Simulation summary

crystal, space group, case, theory, result
NaLi2RuH5, Immm, -, DFT-r2SCAN, hull distance 32 meV/atom; E_coh 2.86 eV/atom; volumetric mass density 2.91 g/cm³
WMo2Ru3, #187, -, DFT-r2SCAN, formation enthalpy 0.11 eV/atom
Ge3Te4, C2/m, -, DFT-r2SCAN, volumetric mass density 5.36 g/cm³; energy relative to the most stable decomposition products 39 meV/atom; E_coh 2.98 eV/atom; D(E_F) 0.17 per eV per atom
VW, #227, on the lattice of TaW, DFT-r2SCAN, wavenumber of the lowest-lying optical phonon at the Brillouin zone centre (negative if imaginary) 144.8 cm⁻¹
NaNpCO5, #31, -, DFT-r2SCAN, maximum atom-resolved spin moment 2.160 Bohr magnetons
Ca2Pt4GaSn3, #115, -, DFT-r2SCAN, plasma frequency 4.63 eV; √⟨v_F²⟩ 6.20 ×10⁵ m/s; product of resistivity and mean free path 14.6 ×10⁻¹⁶ Ω m²; smallest principal plasma frequency 2.45 eV; largest intraband plasma frequency 5.40 eV; product of resistivity and electron mean free path along the most favourable axis 10.9 ×10⁻¹⁶ Ω m²
C6H18O6OsP3S6, #15, 189Os Mössbauer spectrum, r²SCAN+rVV10, Os Mössbauer isomer shift with respect to the ¹⁸⁹Ir source 1.40 mm/s
Bi4Ti3O12, Pc, "Sn on Bi's site, site 2a at 0.45 0.25 0.74", r²SCAN with HSE06 band edges, FWHM at 300 K of the luminescence from hole capture by a centre of charge -1 0.61 eV
Y2Ni2Ag, P4/mbm, -, DFT-r2SCAN, ρλ along the worst axis 16.7 ×10⁻¹⁶ Ω m²
"InGaAs (In content 50%)–Al0.5Ga0.5As0.4375Sb0.5625 heterointerface, pseudomorphic on InP(001)", -, -, HSE06 with spin–orbit coupling, conduction-band edge of Al0.5Ga0.5As0.4375Sb0.5625 above that of In0.5Ga0.5As 0.963 eV; valence-band edge of In0.5Ga0.5As above that of Al0.5Ga0.5As0.4375Sb0.5625 -0.227 eV; computed band gap E_g of In0.5Ga0.5As 0.652 eV; computed band gap E_g of Al0.5Ga0.5As0.4375Sb0.5625 1.39 eV
Rb2Mo3O10, #15, (110) facet, DFT-r2SCAN, surface IP 7.13 eV
Ta4CoW5, #123, -, DFT-PBEsol, bulk modulus B 264 GPa
CuAlCOCl4, #2, "(011) facet, terminated by O (out of OCl), with C, Cl (out of OCl) and Cu beneath", r²SCAN+rVV10, displacement of surface oxygen atoms away from the middle of the slab 0.04 Å
Sc4MgIr2Cu, #166, -, DFT-r2SCAN, average Bader volume of Sc 11.0 Å³; average Bader volume of Mg 6.8 Å³; average Bader volume of Ir 35.5 Å³; average Bader volume of Cu 18.8 Å³
Rb2MoO2S2, #15, -, r²SCAN+rVV10, shear elastic modulus 8.8 GPa; modulus of elasticity in tension 23.0 GPa; Poisson's ratio σ 0.31; volumetric mass density 3.51 g/cm³; bulk modulus 18.3 GPa; universal elastic anisotropy index 1.7
"AlGaAs (Al content 12.5%)–AlGaAs (Al content 25%) heterointerface, pseudomorphic on GaAs(001)", -, -, HSE06 with spin–orbit coupling, conduction-band edge of Al0.25Ga0.75As above that of Al0.125Ga0.875As 0.111 eV; valence-band edge of Al0.125Ga0.875As above that of Al0.25Ga0.75As 0.0737 eV; computed band gap E_g of Al0.125Ga0.875As 1.44 eV; computed band gap E_g of Al0.25Ga0.75As 1.62 eV